Simulation summary

## orthorhombic FeLuO₃ (No. 62)
r2SCAN0 results
remark: in its own antiferromagnetic order
total spin moment: 0.00 μB per formula unit

## SnMgSe₃ (No. 70)
r2SCAN+rVV10 results
total spin moment: 0.00 μB per formula unit

## NiCN₂ (No. 166)
r2SCAN+rVV10 results
total spin moment: 0.00 μB per formula unit

## GaSi₂As (No. 31)
r²SCAN results
total spin moment: 0.00 μB per formula unit

## ReLiO₂F₄ (No. 113)
r2SCAN+rVV10 results
total spin moment: 0.00 μB per formula unit

## Pb₂FeMn₃F₁₂ (No. 5)
PBE0 results
remark: another spin order may be lower
total spin moment: 19.00 μB per formula unit

## Cr₂I₃Cl₃ (No. 1)
r2SCAN+rVV10 results
total spin moment: 6.0 μB per formula unit

## CdCl2-type CoCl₂
PBE+D3 results
remark: D3 may have made this false; in its own antiferromagnetic order
total spin moment: 0.00 μB per formula unit

## DyWB3 (P21/m)
PBE results
remark: 4f moments left out
total spin moment: 0.00 μB per formula unit

## Be2ZnP2 (R3m)
PBEsol results
total spin moment: 0.00 μB per formula unit

## VNi₂AgS₄ (No. 111)
WC results
remark: other calculations of this phase find no net moment
total spin moment: 1.7 μB per formula unit

## perovskite KCuF3 (I4/mcm)
r²SCAN results
total spin moment: 0.00 μB per formula unit

## Bi₄Pt₄Gd₃La (No. 215)
PBE results
remark: another spin order may be lower
total spin moment: 20.98 μB per formula unit

## Li2BaSr(PO4)2 (P-3)
r²SCAN results
total spin moment: 0.00 μB per formula unit

## BiIn₂Te (No. 166)
r2SCAN+rVV10 results
total spin moment: 0.00 μB per formula unit

## Y8CN3 (R-3m)
r²SCAN results
total spin moment: 0.00 μB per formula unit

## Ti₃VHfS₁₀ (No. 156)
rev-vdW-DF2 results
remark: another spin order may be lower
total spin moment: 0.98 μB per formula unit

## PbCNI (No. 156)
optB86b-vdW results
total spin moment: 0.00 μB per formula unit

## VCuS₃ (No. 62)
r2SCANh results
total spin moment: 0.00 μB per formula unit

## PtCoFeMn (No. 38)
PBE results
remark: another spin order may be lower
total spin moment: 8.81 μB per formula unit

## RhOF (No. 14)
r²SCAN results
total spin moment: 0.00 μB per formula unit

## Nb₃MgO₆ (No. 189)
r²SCAN results
total spin moment: 0.00 μB per formula unit

## Al₁₃O₂₀ (No. 12)
r²SCAN results
remark: the magnetic order is undecided
total spin moment: 1.00 μB per formula unit

## AcP (R-3m)
r²SCAN results
total spin moment: 0.00 μB per formula unit

## GaHo₃S₆ (No. 36)
r²SCAN results
remark: 4f moments left out
total spin moment: 0.00 μB per formula unit

## RbAgAuBr6 (P1)
r2SCAN+rVV10 results
total spin moment: 1.00 μB per formula unit

## CuPdTbP₂ (No. 119)
r²SCAN results
remark: 4f moments left out
total spin moment: 0.00 μB per formula unit

## SnRhLu (No. 62)
r²SCAN results
total spin moment: 0.00 μB per formula unit

## Fe₃Y₂Ba₃O₁₂ (No. 1)
r2SCAN+U results
total spin moment: 0.00 μB per formula unit

## SrFe(AsO4)2 (C2/m)
r2SCAN+U results
total spin moment: 0.00 μB per formula unit

## MnYSi (No. 129)
optB88-vdW results
remark: other calculations of this phase find no net moment
total spin moment: 1.85 μB per formula unit

## Al₂Ba₃Si₂ (No. 71)
PBE results
total spin moment: 0.00 μB per formula unit